At the r2SCAN+rVV10 level, tetragonal Rb2TeI6 shows a magnetic moment of 0.00 μB per formula unit. According to r2SCAN+rVV10, the lithium zinc indium selenide LiZn2InSe4 in I-42m has a magnetic moment of 0.00 μB per formula unit. According to r2SCAN+rVV10, the sodium scandium bromide Na3ScBr6 in C2 has a magnetic moment of 0.00 μB per formula unit. According to r2SCAN, the silver protactinium oxide Ag3PaO4 in C2/m has a magnetic moment of 0.00 μB per formula unit. According to r2SCANh, the barium bismuth tantalum oxide Ba2BiTaO6 in C2/m has a magnetic moment of 0.00 μB per formula unit. According to r2SCAN, the lithium magnesium nickel oxide Li3MgNi4O8 in C2/m (remark: the magnetic order is undecided) has a magnetic moment of 5.00 μB per formula unit. At the r2SCAN+D4 level, ZnSeO3·H2O in Ama2 shows a magnetic moment of 0.00 μB per formula unit. At the r2SCAN+rVV10 level, RaAgAmS3 in C2/m shows a magnetic moment of 6.0 μB per formula unit.